Calculated properties

According to r²SCAN, a dilute Mn solute in MnP-type PdSi (space group Pnma) has an enthalpy of solution of Mn substituting for Pd of -0.45 eV, a ΔH_sol(Mn on Pd site) at saturation of 0.26 eV, a misfit volume of substitutional manganese on the palladium sublattice of -4.1 Å^3 and a Mn_Pd–vacancy binding energy of -0.22 eV.